Within PBE+D3(BJ), Sn2TeSe3 (space group C2/m) is found to have a unit cell volume of 646.3 Å³ and a number of formula units Z of 4.
Within GGA-PBEsol, CdZn6S7 (space group R3m) is found to have a unit cell volume (hexagonal axes) of 837.2 Å³, a number of atoms in the cell of 42 and a volume per atom of 19.93 Å³.
Ag2VO4 (space group P-1) was studied in r²SCAN, where its unit cell volume (14 atoms) equals 192.5 Å³ and its volume per atom equals 13.75 Å³.
Within HSE, monoclinic InAlSe2 (space group C2/m) is found to have a unit cell volume of 475.4 Å³, a number of atoms in the cell of 16 and a volume per atom of 29.71 Å³.